{"compound": "Cl2CuK", "space_group": "R-3m", "system": "+1% biaxial strain parallel to (0001)", "method": "TASK", "theoretical bandgap energy [eV]": 4.77}
{"compound": "C9La7Os4", "space_group": "C2/m", "method": "DFT (r2SCAN)", "theoretical Eg (with SOC) [eV]": 0.00}
{"compound": "Au4Ca2CuSi3", "space_group": "P-4m2", "method": "DFT (r2SCAN)", "zz component of the Ca electric-field-gradient tensor in its principal axis system [×10²¹ V/m²]": 0.44, "asymmetry parameter η of the Ca EFG tensor": 0.42, "absolute value of the nuclear quadrupole coupling constant of calcium [MHz]": 0.431, "max. NQR freq. (Ca) [MHz]": 0.091, "zz component of the Cu electric-field-gradient tensor in its principal axis system [×10²¹ V/m²]": 3.00, "asymmetry parameter η of the Cu EFG tensor": 0.00}
{"compound": "fluorite-type barium fluoride", "system": "n-type conduction", "method": "r2SCAN + spin-orbit coupling", "maximum power factor divided by relaxation time at room temperature [×10¹⁰ W/(m K² s)]": 10, "maximum power factor divided by relaxation time at 600 K [×10¹⁰ W/(m K² s)]": 31, "maximum power factor divided by relaxation time at 900 K [×10¹⁰ W/(m K² s)]": 56}
{"compound": "Ca2InNbO6", "space_group": "P21/c", "system": "n-type conduction", "method": "r2SCAN + spin-orbit coupling", "maximum PF/τ at room temperature with a Seebeck coefficient of at least 100 μV/K in magnitude [×10¹⁰ W/(m K² s)]": 8.4}
{"compound": "Al3Ca3N5", "space_group": "P-1", "method": "DFT (r2SCAN)", "LTC in the direction of easiest heat flow at room temperature from the phonon Boltzmann equation at the r2SCAN level [W/mK]": 6.54, "increase in κL from natural abundance to isotopically pure at room temperature in r2SCAN [%]": 0.52}
{"compound": "AlErPd", "space_group": "Pnma", "method": "DFT (r2SCAN)", "remark": "metallic, and in good metals electrons carry most of the heat", "electron thermal conductivity ke at room temperature (WF law) [W/mK]": 27, "Pugh ratio (K/G)": 2.97, "longitudinal elastic wave velocity (vl) [km/s]": 4.27, "transverse elastic wave velocity vt [km/s]": 2.06, "average elastic wave velocity vm [km/s]": 2.31, "Debye temperature [K]": 257, "κph,min [W/mK]": 0.65}
{"compound": "2D heterostructure PtSSe/PdS2", "method": "r2SCAN+rVV10", "interface binding energy [meV Å⁻²]": 15.9, "vertical distance between the layers [Å]": 3.27, "interface dipole [eV]": 0.0535}
{"compound": "BFKO4P", "space_group": "Cc", "system": "positive charge carriers (holes)", "method": "r2SCAN + spin-orbit coupling", "remark": "The holes are so heavy that they may hop rather than move in bands, which the calculation assumes", "S (900 K, doping 1e+18 cm⁻³) [μV K⁻¹]": 894, "S (900 K, doping 1e+19 cm⁻³) [μV K⁻¹]": 696, "S (900 K, doping 1e+20 cm⁻³) [μV K⁻¹]": 498, "S (900 K, doping 1e+21 cm⁻³) [μV K⁻¹]": 299}
{"compound": "Ag2CO3", "space_group": "P21/m", "system": "O vacancy, site 4f at 0.29 0.63 0.41, in equilibrium with the phases into which the crystal would decompose", "method": "r2SCAN with HSE06 band edges", "remark": "further charges may be stable", "energy of formation for net charge 0 with the electron chemical potential at the VBM [eV]": 2.32}
{"compound": "LaHS2", "space_group": "P21/m", "method": "PBEsol+D3", "V/N [A^3/atom]": 21.0}
{"compound": "ordered Hf0.5Zr0.5", "space_group": "C2/m", "method": "DFT (r2SCAN)", "Hf 5d electron count per atom (filled states)": 3.0, "centre of gravity of the occupied Hf 5d states with respect to the Fermi energy [eV]": -1.67, "Zr 4d electron count per atom (filled states)": 3.1, "centre of gravity of the occupied Zr 4d states with respect to the Fermi energy [eV]": -1.66}
{"compound": "LiUNbO6", "space_group": "P21/c", "method": "DFT (r2SCAN)", "C11 [GPa]": 122, "C12 [GPa]": 43.3, "C13 [GPa]": 39.7, "C22 [GPa]": 281, "C23 [GPa]": 120, "C33 [GPa]": 249}
{"compound": "Ti4Mo3Rh", "space_group": "Pmmm", "method": "DFT (r2SCAN)", "zz component of the Rh electric-field-gradient tensor in its principal axis system [×10²¹ V/m²]": 7.01, "asymmetry parameter η of the Rh EFG tensor": 0.49}
{"compound": "Mo3Nb2Ta", "space_group": "P4/mmm", "method": "DFT (r2SCAN)", "Nb–Mo nearest-neighbor distance [Å]": 2.78, "Ta–Mo nearest-neighbor distance [Å]": 2.79}
{"compound": "GaIrTa", "space_group": "P-62m", "method": "DFT (r2SCAN)", "G [GPa]": 110, "tensile modulus [GPa]": 287, "Poisson's coefficient ν": 0.30, "mass density [g cm⁻³]": 15.9, "inverse volume compressibility [GPa]": 241, "universal anisotropic index": 0.06}